Crystal	Symmetry	Theory	Result
AuKBr2	R-3m, No. 166	DFT-HSE06	unit-cell volume (hexagonal axes) 552.7 Å³; number of formula units Z 3; volume per atom 46.06 Å³
TaScC2	R-3m, No. 166	DFT-r2SCAN	cell volume V (hexagonal axes, 12 atoms) 140.3 Å³
WAg2CaS4	P3, No. 143	DFT-r2SCAN	unit cell volume (Z = 7) 1203 Å³
TiSi2O6	C2	PET-OMAD-S (machine-learned potential)	unit cell volume (Z = 2) 267.8 Å³